Calculated properties

formula & space group & theory & result & experimental value \\
\hline
SrPbHf2O6 & Imm2 & HSE06 & onset of strong absorption (10 per μm) 5.074 eV; reflectance at 589 nm 12.90 %; refractive index at 589 nm 2.121; extinction coefficient at 589 nm 0.000; refractive index at 193 nm 2.913; extinction coefficient at 193 nm 0.833 & - \\
In1 S1 Sb1 Se2 & P3m1, No. 156 & r2SCAN+D3(BJ) & onset of strong absorption (10 per μm) 1.762 eV; reflectance at 589 nm 48.04 %; refractive index at 589 nm 4.628; extinction coefficient at 589 nm 1.988; refractive index at 193 nm 1.059; extinction coefficient at 193 nm 1.637 & - \\
columbite-type tin(IV) oxide & - & TASK & onset of strong absorption (10 per μm) 5.046 eV; reflectance at 589 nm 9.215 %; refractive index at 589 nm 1.872; extinction coefficient at 589 nm 0.000; refractive index at 193 nm 2.087; extinction coefficient at 193 nm 0.324 & SnO2 (P42/mnm): refractive index 2 (at 589 nm) \\
La4 O1 S1 Se4 & Amm2, No. 38 & HSE06 & onset of strong absorption (10 per μm) 2.926 eV; reflectance at 589 nm 25.14 %; refractive index at 589 nm 3.011; extinction coefficient at 589 nm 0.009; refractive index at 193 nm 2.348; extinction coefficient at 193 nm 2.074 & - \\
phosphorus(III) fluoride & Ama2, No. 40 & evGW0@PBEsol & onset of strong absorption (10 per μm) 10.74 eV; extinction coefficient at 589 nm 0.000 & - \\
Br5 Cl1 Rb2 Zr1 & I4mm, No. 107 & LAK & onset of strong absorption (10 per μm) 3.641 eV; reflectance at 589 nm 10.32 %; refractive index at 589 nm 1.946; extinction coefficient at 589 nm 0.000; refractive index at 193 nm 2.010; extinction coefficient at 193 nm 0.701 & - \\
Ge2 In1 O7 Sc1 & C2/m, No. 12 & revPBE0 & onset of strong absorption (10 per μm) 6.505 eV; reflectance at 589 nm 8.536 %; refractive index at 589 nm 1.825; extinction coefficient at 589 nm 0.000; refractive index at 193 nm 2.230; extinction coefficient at 193 nm 0.129 & - \\
Al2 B1 Ga2 P5 & Cm, No. 8 & SCAN & onset of strong absorption (10 per μm) 3.422 eV; reflectance at 589 nm 28.59 %; refractive index at 589 nm 3.297; extinction coefficient at 589 nm 0.038; refractive index at 193 nm 1.701; extinction coefficient at 193 nm 3.043 & - \\
silver aluminum disulfide & Amm2, No. 38 & r2SCAN+D4 & onset of strong absorption (10 per μm) 3.134 eV; reflectance at 589 nm 20.27 %; refractive index at 589 nm 2.633; extinction coefficient at 589 nm 0.100; refractive index at 193 nm 2.461; extinction coefficient at 193 nm 1.487 & AgAlS2 (chalcopyrite, I-42d): refractive index 2.3 \\
ordered CsTe$_{0.75}$Se$_{0.25}$ & Pm, No. 6 & revTPSS & onset of strong absorption (10 per μm) 1.833 eV; reflectance at 589 nm 20.52 %; refractive index at 589 nm 2.304; extinction coefficient at 589 nm 0.824; refractive index at 193 nm 1.439; extinction coefficient at 193 nm 1.316 & - \\
Hf1 S3 Se3 Zr2 & R3, No. 146 & LDA & onset of strong absorption (10 per μm) 1.274 eV; reflectance at 589 nm 49.45 %; refractive index at 589 nm 3.135; extinction coefficient at 589 nm 2.777; refractive index at 193 nm 1.754; extinction coefficient at 193 nm 2.106 & - \\
Cd1 Cs1 F5 Rb2 & Immm, No. 71 & PBEsol & onset of strong absorption (10 per μm) 5.836 eV; reflectance at 589 nm 4.958 %; refractive index at 589 nm 1.573; extinction coefficient at 589 nm 0.000; refractive index at 193 nm 1.799; extinction coefficient at 193 nm 0.347 & - \\
Li7 O6 Ta1 & R3, No. 146 & DSH & onset of strong absorption (10 per μm) 8.033 eV; reflectance at 589 nm 6.828 %; refractive index at 589 nm 1.708; extinction coefficient at 589 nm 0.000; refractive index at 193 nm 1.944; extinction coefficient at 193 nm 0.000 & - \\
Al6 Fe1 Ru1 & Pmn2$_1$, No. 31 & r²SCAN & onset of strong absorption (10 per μm) 1.090 eV; reflectance at 589 nm 46.38 %; refractive index at 589 nm 4.692; extinction coefficient at 193 nm 2.623 & - \\
Br1 Sb1 Te1 & P3m1, No. 156 & LDA & onset of strong absorption (10 per μm) 1.701 eV; reflectance at 589 nm 46.23 %; refractive index at 589 nm 4.870; extinction coefficient at 589 nm 1.331; refractive index at 193 nm 0.635; extinction coefficient at 193 nm 1.306 & - \\
Cd2 In1 Na1 S4 & Pmm2, No. 25 & PBEsol & onset of strong absorption (10 per μm) 2.470 eV; reflectance at 589 nm 21.94 %; refractive index at 589 nm 2.720; extinction coefficient at 589 nm 0.314; refractive index at 193 nm 2.028; extinction coefficient at 193 nm 1.661 & - \\